Within PET-MAD-S 1.6 (machine-learned potential), Y4HfZrC6 (space group C2/m) is found to have a cell volume V of 365.6 Å³ and a number of formula units Z of 2.
Within PET-OMat-S+D3(BJ) (machine-learned potential), Zn3Tl2Se6 (space group R3) is found to have a cell volume V (hexagonal axes, Z = 3) of 850.2 Å³.
cubic CuPt (space group Pm$\bar{3}$m, No. 221) was studied in DFT-PBEsol, where its cell volume V (2 atoms) equals 26.36 Å³ and its volume per atom equals 13.18 Å³.
Within MACE-MPA-0 (machine-learned potential), tetragonal Hf$_{2}$O$_{8}$SiZr (space group I$\bar{4}$2m, No. 121) is found to have a cell volume V (Z = 2) of 260.8 Å³ and a volume per atom of 10.87 Å³.
Within DFT (LDA), Pb4GeSn3 (space group P2) is found to have a cell volume V of 281.6 Å³, a number of atoms in the cell of 8 and a volume per atom of 35.19 Å³.
Within DFT-r2SCAN, trigonal CuPd$_{3}$Zn$_{5}$ (space group P$\bar{3}$1m, No. 162) is found to have a cell volume V (18 atoms) of 246.2 Å³.
trigonal PtRh$_{2}$Ru$_{3}$ (space group P3m1, No. 156) was studied in DFT-HSE06, where its cell volume V equals 81.82 Å³ and its number of formula units Z equals 1.
orthorhombic K$_{2}$NpPd$_{3}$S$_{6}$ (space group Fmmm, No. 69) was studied in DFT-r2SCAN, where its cell volume V equals 2313 Å³, its number of formula units Z equals 8 and its volume per atom equals 24.09 Å³.
Within r2SCAN+rVV10, CdI2-type silicon disulfide (space group P$\bar{3}$m1, No. 164) is found to have a cell volume V (Z = 1) of 54.96 Å³.
tetragonal Mg$_{2}$SSe (space group P$\bar{4}$m2, No. 115) was studied in DFT (LDA), where its cell volume V equals 94.47 Å³ and its number of formula units Z equals 1.
Within DFT-PBEsol, Ta2Nb3P5 (space group C2/m) is found to have a cell volume V (20 atoms) of 317.9 Å³.
rhombohedral nickel(II) telluride (space group R$\bar{3}$m, No. 166) was studied in DFT (LDA), where its cell volume V (hexagonal axes) equals 239.4 Å³ and its number of atoms in the cell equals 12.
Within SevenNet-l3i5 (machine-learned potential), monoclinic Hf$_{3}$O$_{8}$Sn (space group P2, No. 3) is found to have a cell volume V (Z = 1) of 149.2 Å³.
orthorhombic HfSi$_{4}$Ta$_{2}$Ti (space group Pmmm, No. 47) was studied in r2SCAN+SOC, where its cell volume V equals 125.8 Å³ and its number of formula units Z equals 1.
tetragonal Na$_{2}$OSb$_{2}$Ti$_{2}$ (space group I4/mmm, No. 139) was studied in DFT-PBEsol, where its cell volume V equals 279.2 Å³, its number of atoms in the cell equals 14 and its volume per atom equals 19.94 Å³.
Within DFT-PBEsol, Hf2TaTiO8 (space group C222) is found to have a cell volume V (Z = 2) of 313.3 Å³ and a volume per atom of 13.05 Å³.
Within optB88-vdW, Pd2Au (space group Cmcm) is found to have a cell volume V (Z = 4) of 195.3 Å³.
triclinic NaO$_{21}$SV$_{5}$Zn$_{5}$ (space group P1, No. 1) was studied in r2SCANh, where its cell volume V equals 398.0 Å³ and its number of formula units Z equals 1.
monoclinic CdSeTe$_{3}$Zn$_{3}$ (space group Cm, No. 8) was studied in DFT-HSE06, where its cell volume V equals 463.2 Å³, its number of formula units Z equals 2 and its volume per atom equals 28.95 Å³.
monoclinic AlBa$_{2}$H$_{2}$InSn$_{2}$ (space group Pm, No. 6) was studied in MACE-MPA-0 (machine-learned potential), where its cell volume V equals 204.1 Å³ and its number of formula units Z equals 1.
Within r2SCAN+D3(BJ)-ATM, Sr2ScO3Cl (space group P4/nmm) is found to have a cell volume V (14 atoms) of 232.5 Å³.
monoclinic Cu$_{2}$Mg$_{2}$Si (space group C2/c, No. 15) was studied in DFT-r2SCAN, where its cell volume V equals 306.4 Å³ and its number of formula units Z equals 4.
Within DFT-HSE06, cubic AuCoGeMn (space group F$\bar{4}$3m, No. 216) is found to have a cell volume V of 247.6 Å³ and a number of formula units Z of 4.
Within optB88-vdW, orthorhombic MoNbSe$_{8}$TaW (space group Pmm2, No. 25) is found to have a cell volume V (12 atoms) of 267.9 Å³.
rhombohedral F$_{6}$LuNa$_{3}$ (space group R3, No. 146) was studied in DFT-r2SCAN, where its cell volume V (hexagonal axes, Z = 3) equals 423.9 Å³ and its volume per atom equals 14.13 Å³.
Within DFT-r2SCAN, trigonal Cu$_{3}$P$_{2}$Y (space group P$\bar{3}$m1, No. 164) is found to have a cell volume V (Z = 1) of 89.34 Å³.
Si (space group Pm-3m) was studied in r2SCAN+rVV10, where its cell volume V (1 atom) equals 16.10 Å³.
Within DFT-HSE06, monoclinic BrCa$_{2}$Cl$_{2}$O$_{2}$ (space group C2/m, No. 12) is found to have a cell volume V (Z = 2) of 307.8 Å³.
Within r2SCAN+rVV10, rhombohedral CuGaSn (space group R$\bar{3}$m, No. 166) is found to have a cell volume V (hexagonal axes, Z = 6) of 336.5 Å³ and a volume per atom of 18.70 Å³.
MnFePdNi9 (space group P4mm) was studied in DFT-PBE, where its cell volume V (Z = 1) equals 138.7 Å³.
Within r2SCAN+D3, orthorhombic potassium ferrite (space group Pbca, No. 61) is found to have a cell volume V (Z = 16) of 973.4 Å³ and a volume per atom of 15.21 Å³.
tetragonal SSeZn$_{2}$ (space group P$\bar{4}$m2, No. 115) was studied in DFT-PBEsol, where its cell volume V (8 atoms) equals 165.9 Å³.